DFT results

## scandium thallium selenide (ScTlSe2) (R-3m)
HSEsol results
remark: doubtful: the k-points may have missed a band edge, or a crossing of bands
computed band gap: 1.05 eV

## ZnRbSF (P63mc)
DFT (r2SCAN) results
density: 3.82 g/cm³
energy above competing phases: 38 meV/atom
cohesive energy: 3.40 eV/atom

## NaSiO3H (P21)
r2SCAN+rVV10 results
density: 2.43 g/cm³
energy above competing phases: 15 meV/atom
cohesive energy: 5.13 eV/atom

## NaTaO3 (R3c)
DFT (r2SCAN) results
shear modulus: 78.7 GPa
Young's modulus: 199 GPa

## hafnium zirconium tin antimonide (HfZr4SnSb3) (C2/m)
DFT (r2SCAN) results
net magnetic moment: 0.00 μB per atom

## Ir3Ni intermetallic (P-6m2)
DFT-PBEsol results
remark: without LO-TO splitting
highest zone-center phonon frequency: 261 cm⁻¹

## silver nickel fluoride (AgNiF3) (Cmcm)
DFT (r2SCAN) results
density: 6.18 g/cm³
energy above competing phases: -2 meV/atom
cohesive energy: 3.86 eV/atom

## Ra3FeO5 (Ibam)
DFT (r2SCAN) results
net magnetic moment: 0.00 μB per atom

## scandium ruthenium arsenide (ScRuAs) (Pnma)
DFT-PBE results
volume: 16.6 Å³ per atom

## WCu2S2Se2 (P2), 2D form, thickness 1 layer
PET-OMat-S+D3(BJ) (machine-learned potential) results
cleavage energy: 0.44 J/m²

## cobalt beryllium arsenide (Co3Be4As) (R-3m)
DFT (r2SCAN) results
density: 6.38 g/cm³
energy above competing phases: 153 meV/atom
cohesive energy: 4.10 eV/atom
states at Fermi level: 0.33 per eV per atom

## CaAl2O7B2 (R32)
DFT (r2SCAN) results
formation energy: -3.06 eV per atom